Calculated properties

formula; symmetry; method; result
ordered Hg₀.₇₅Cd₀.₂₅Se₀.₅Te₀.₅; R3m; Stillinger-Weber (force field); "unit cell volume (hexagonal axes) 738.1 Å³; number of atoms in the cell 24; volume per atom 30.75 Å³"
HfSnSi₂O₈; I4̄m2; PBEsol; "unit cell volume 257.3 Å³; number of formula units Z 2"
Nb-Ti compound NbTi₃; I4/mmm; PBEsol; "unit cell volume 134.6 Å³; number of formula units Z 2"
NaLiBa₂H₆ (sodium lithium barium hydride); Fm3̄m; r2SCAN; "unit cell volume 556.0 Å³; number of formula units Z 4; volume per atom 13.90 Å³"
Mn3Mo3O8; R3m; r2SCAN; unit cell volume (hexagonal axes, Z = 3) 480.9 Å³
ordered LaFeSi₀.₅Ge₁.₅; Pm; r2SCAN; "unit cell volume 150.5 Å³; number of atoms in the cell 8"
t-selenium; -; r2SCAN+D3; "unit cell volume 81.42 Å³; number of atoms in the cell 3; volume per atom 27.14 Å³"
HfZrTiS₆ (hafnium zirconium titanium sulfide); Cm; HSE06+D3; "unit cell volume 392.6 Å³; number of formula units Z 2"
PtInI7; P-1; r2SCAN+rVV10; "unit cell volume 706.5 Å³; number of atoms in the cell 18"
CuAu2TaTe4; P-42m; r2SCAN+rVV10; unit cell volume (8 atoms) 227.1 Å³
Co-Rh-Ir compound CoRh₂Ir; I4/mmm; r2SCAN; "unit cell volume 106.2 Å³; number of atoms in the cell 8; volume per atom 13.27 Å³"
Ni3Bi2S2; I213; r2SCAN+rVV10; "unit cell volume 501.5 Å³; number of atoms in the cell 28"
MgAlVO₄ (magnesium aluminum vanadium oxide); P4₁22; r2SCAN; "unit cell volume 279.2 Å³; number of atoms in the cell 28"
diamond (carbon); -; PBEsol; unit cell volume (8 atoms) 45.05 Å³
BaIn₂Ge₆As₂; P6₃/mmc; r2SCAN; unit cell volume (Z = 2) 573.1 Å³
NaBi5Ta4O18; Cm; HSE06; "unit cell volume 766.1 Å³; number of formula units Z 2"
ordered SnS₁.₅Se₀.₅; Cm; PBE+D3(BJ); unit cell volume (12 atoms) 279.9 Å³
Ti-Cu-Ni-Al compound TiCuNiAl; P4mm; PET-OMat-S (machine-learned potential); "unit cell volume (4 atoms) 53.16 Å³; volume per atom 13.29 Å³"
SrCaZr₂O₆ (strontium calcium zirconium oxide); P4/mmm; SevenNet-l3i5+D3(BJ) (machine-learned potential); "unit cell volume 143.7 Å³; number of formula units Z 1"
Pd₇TlH (palladium thallium hydride); F4̄3m; r2SCAN; "unit cell volume 511.9 Å³; number of atoms in the cell 36"
TiV₅C₄ (titanium vanadium carbide); C2/m; PBEsol; "unit cell volume 205.8 Å³; number of atoms in the cell 20"
HfSnO₄ (hafnium tin oxide); P2₁/m; LDA; "unit cell volume (Z = 2) 133.0 Å³; volume per atom 11.09 Å³"
Ti₃Te₇ (titanium telluride); Pmmn; r2SCAN+D4; "unit cell volume 571.4 Å³; number of formula units Z 2"
TbY₃V₄O₁₆ (terbium yttrium vanadium oxide); C222; r2SCAN; unit cell volume (Z = 2) 640.3 Å³
In2Ga2Se3Te; P3m1; PET-OMat-S+D3(BJ) (machine-learned potential); "unit cell volume 225.3 Å³; number of formula units Z 1"
K₃NpCl₇ (potassium neptunium chloride); Cm; r2SCAN+rVV10; unit cell volume (Z = 2) 687.9 Å³
RbCu₂VS₄ (rubidium copper vanadium sulfide); Ama2; r2SCAN; "unit cell volume 734.4 Å³; number of atoms in the cell 32"
SrAu₂O₄ (strontium gold oxide); I4₁/a; r2SCAN+rVV10; "unit cell volume (28 atoms) 386.7 Å³; volume per atom 13.81 Å³"
ordered Cd₀.₇₅Zn₀.₂₅S₀.₇₅Te₀.₂₅; P3m1; r2SCAN; "unit cell volume 209.2 Å³; number of atoms in the cell 8"
AgP₂BiSe₆; R3̄; r2SCAN+D3(BJ); "unit cell volume (hexagonal axes) 1536 Å³; number of formula units Z 6"
Fe-Pt-Ni compound FePt₂Ni; P4/mmm; PBE; "unit cell volume 54.99 Å³; number of atoms in the cell 4"
Cu-In compound Cu₃In; Pm3̄m; PBEsol; "unit cell volume 54.48 Å³; number of formula units Z 1"